Calculated properties

We ran r2SCAN meta-GGA on TaMo4 (I4/mmm) and found that its elastic constant C11 is 476 GPa, its elastic constant C12 is 154 GPa, its elastic constant C13 is 157 GPa, its elastic constant C33 is 461 GPa, its elastic constant C44 is 103 GPa and its elastic constant C66 is 101 GPa.
We ran r²SCAN+U on rhombohedral CaCr₂HfO₆ (R3, rhombohedral) and found that its elastic constant C15 is 5.4 GPa.
We ran r2SCAN meta-GGA on monoclinic NaCaSiO₃(OH) (P2₁, monoclinic) and found that its elastic constant C46 is 5.8 GPa.
We ran r2SCAN meta-GGA on HfZr2Fe2Pd2As4 (Pm) and found that its elastic constant C46 is 0.3 GPa.
We ran r2SCAN meta-GGA on orthorhombic Y₃Ni₂Ge₃ (Cmcm, orthorhombic) and found that its elastic constant C44 is 60.7 GPa, its elastic constant C55 is 72.3 GPa and its elastic constant C66 is 69.4 GPa.
When BaGaTaO5 (C2/c) is calculated with r2SCAN meta-GGA (remark: elastically unstable), the elastic constant C11 is 189 GPa, the elastic constant C12 is 74.1 GPa, the elastic constant C13 is 88.4 GPa, the elastic constant C22 is 256 GPa, the elastic constant C23 is 93.6 GPa and the elastic constant C33 is 242 GPa.
When hexagonal Hf₂RuGa₃ (P6₃/mmc, hexagonal) is calculated with r2SCAN meta-GGA, the elastic constant C11 is 252 GPa, the elastic constant C12 is 104 GPa, the elastic constant C13 is 110 GPa, the elastic constant C33 is 298 GPa and the elastic constant C44 is 115 GPa.
We ran r2SCAN meta-GGA on tetragonal Tb₂O(SeO₃)₂ (P4₂/ncm, tetragonal) and found that its elastic constant C11 is 167 GPa, its elastic constant C12 is 106 GPa, its elastic constant C13 is 74.5 GPa, its elastic constant C33 is 192 GPa, its elastic constant C44 is 57.9 GPa and its elastic constant C66 is 61.1 GPa.
When monoclinic La₃Pd₄Sn₇ (C2/m, monoclinic) is calculated with r2SCAN meta-GGA, the elastic constant C11 is 139 GPa, the elastic constant C12 is 56.0 GPa, the elastic constant C13 is 60.6 GPa, the elastic constant C22 is 132 GPa, the elastic constant C23 is 69.6 GPa and the elastic constant C33 is 108 GPa.
We ran r2SCAN meta-GGA on tetragonal LaIr₄Sn₆ (I4̄2m, tetragonal) and found that its elastic constant C11 is 233 GPa, its elastic constant C12 is 76.0 GPa, its elastic constant C13 is 81.1 GPa, its elastic constant C33 is 255 GPa, its elastic constant C44 is 60.6 GPa and its elastic constant C66 is 34.8 GPa.
When trigonal Ta₃W₄Mo₂ (P3̄m1, trigonal) is calculated with r2SCAN meta-GGA, the elastic constant C11 is 403 GPa, the elastic constant C12 is 198 GPa, the elastic constant C13 is 206 GPa, the elastic constant C33 is 404 GPa, the elastic constant C44 is 120 GPa and the elastic constant C14 is 21.6 GPa.
When BaVO3 (C2221) is calculated with r²SCAN+U, the elastic constant C11 is 215 GPa, the elastic constant C12 is 71.4 GPa, the elastic constant C13 is 49.9 GPa, the elastic constant C22 is 256 GPa, the elastic constant C23 is 59.6 GPa and the elastic constant C33 is 271 GPa.
We ran r2SCAN meta-GGA on orthorhombic BaRh₂In₅ (Immm, orthorhombic) and found that its elastic constant C11 is 82.7 GPa, its elastic constant C12 is 54.1 GPa, its elastic constant C13 is 35.5 GPa, its elastic constant C22 is 112 GPa, its elastic constant C23 is 57.1 GPa and its elastic constant C33 is 80.8 GPa.
When Ni4GaGe3 (Cm) is calculated with r2SCAN meta-GGA, the elastic constant C11 is 210 GPa, the elastic constant C12 is 112 GPa, the elastic constant C13 is 109 GPa, the elastic constant C22 is 258 GPa, the elastic constant C23 is 107 GPa and the elastic constant C33 is 281 GPa.
We ran r2SCAN meta-GGA on orthorhombic Mn₄Co₃Pt (Pmmm, orthorhombic) and found that its elastic constant C11 is 289 GPa, its elastic constant C12 is 149 GPa, its elastic constant C13 is 150 GPa, its elastic constant C22 is 344 GPa, its elastic constant C23 is 91.6 GPa and its elastic constant C33 is 334 GPa.
When Mg9Sn5 (R-3) is calculated with r2SCAN meta-GGA, the elastic constant C11 is 106 GPa, the elastic constant C12 is 28.8 GPa, the elastic constant C13 is 14.9 GPa, the elastic constant C33 is 97.5 GPa, the elastic constant C44 is 21.4 GPa and the elastic constant C14 is 0.1 GPa.